crystal; space group; system; functional; result
Zr5Co2Ir; I4/mcm; -; DFT-r2SCAN; "ω_p 2.43 eV; RMS Fermi velocity 2.24 ×10⁵ m/s; ρλ 20.2 ×10⁻¹⁶ Ω m²; ω_p,min 2.34 eV; largest principal value of ω_p 2.62 eV; product of bulk resistivity and mean free path (ρ_0λ) along the optimal axis 17.9 ×10⁻¹⁶ Ω m²"
Zr3Te4(40-1) surface; C2/m; outermost layer Te, subsurface Zr and Zr and, on the other side, outermost layer Te, subsurface Zr; r2SCAN+rVV10; "mean surface excess energy per unit area 0.84 J/m^2; tensile surface stress averaged over both faces and all in-plane directions 0.3 N/m"
As(0001) (R-3m)/V3Sn(100) (Pm-3n); -; -; r2SCAN+rVV10; "work of separation 2.18 J/m^2; shortest nearest-neighbor distance across the interface 2.41 Å; work function of the film minus that of the substrate 0.77 eV"
FrSeF6; R-3m; -; DFT-r2SCAN; magnetic moment per atom 0.00 μB/atom